1. ScCuBaTe2Se (Cmcm), Mg-for-Sc substitution (MgSc), Δμ at the growth limit of lowest defect ΔH_f: r²SCAN+rVV10 with HSE06 band edges E_form at the VBM (q = 0) 0.77 eV, E_form at the VBM (q = -1) 0.78 eV
2. AuAsTe (Cm): r²SCAN+rVV10 (remark: metallic, and in good metals electrons carry most of the heat) Pugh's ratio B/G 3.04, longitudinal wave velocity 2.54 km/s, v_t 1.21 km/s, Debye velocity 1.37 km/s, Debye temperature T_D 140 K, κ_L,min 0.33 W/(m K)
3. Pt3Sn(111) on InTaO4(010) (wolframite type): r²SCAN+rVV10 with HSE06 band edges n-SBH 2.22 eV
4. Cd2Eu2As3 (C2/m): r²SCAN+rVV10 shear modulus of elasticity 32.9 GPa, Young's modulus E 82.3 GPa, lateral contraction ratio ν 0.25, crystal density 7.22 g/cm³, bulk modulus 54.5 GPa, A_U 0.32
5. TaFe4Al (F-43m): r²SCAN colour parameter L* 80, a* (CIELAB colour) -3, CIELAB b* (+ yellow, − blue) 2, CIELAB chroma 3
6. AlGaCu2S4 (I-4): r²SCAN magnitude of the Al quadrupole coupling constant 0.583 MHz, highest zero-field quadrupole resonance frequency of the Al nuclei 0.175 MHz, sulfur electric field gradient (V_zz) 6.15 ×10²¹ V/m², electric field gradient asymmetry η at the sulfur nucleus 0.80, magnitude of the S quadrupole coupling constant 10.3 MHz, highest zero-field quadrupole resonance frequency of the S nuclei 5.68 MHz
7. Ho3PrS6 (P2_1/m), T/K = 300: r²SCAN lattice thermal conductivity κ_L 3.5 W/(m K), monoisotopic lattice thermal conductivity 3.5 W/(m K), lattice thermal conductivity of a polycrystal with 100 nm grains 2.3 W/(m K), lattice heat diffusivity 2.2 mm²/s, volumetric heat capacity at constant volume 1.63 MJ/(m³ K), anharmonic linewidth/frequency (heat-capacity-weighted, %) 1.8
8. SmIO5 (C2/c): r²SCAN+rVV10 crystal density 5.96 g/cm³, energy above the convex hull of competing phases 66 meV per atom
9. Sr3Ba (R-3m): r²SCAN Ba 5p orbital occupancy per atom 6.0, occupied Ba 5p band center relative to the Fermi level -14.59 eV
10. ZnCa2Te3 (P-3m1): r²SCAN+D4 V/N 29.0 Å3/atom
11. MnTlK2Cl8 (P-1): HSE06 largest unsigned sphere-projected magnetic moment among manganese sites 3.73 Bohr magnetons
12. CoBiSe2 (R-3m): r²SCAN (remark: metallic, and in good metals electrons carry most of the heat) Pugh's ratio B/G 3.08, longitudinal wave velocity 3.76 km/s, v_t 1.79 km/s, Debye velocity 2.01 km/s, Debye temperature T_D 212 K, κ_L,min 0.51 W/(m K)